Compound; Space group; Theory; Elastic constant (C11) [GPa]; Elastic constant (C12) [GPa]; Elastic constant (C13) [GPa]; Elastic constant (C22) [GPa]; Elastic constant (C23) [GPa]; Elastic constant (C33) [GPa]
triclinic C7H8Cl3N4ORe; P-1, #2; r2SCAN+rVV10; 18.4; 7.3; 9.0; 38.7; 12.8; 24.4
monoclinic B3AsO6; C2, #5; r2SCAN meta-GGA; 207; 79.8; 40.7; 58.9; 11.8; 153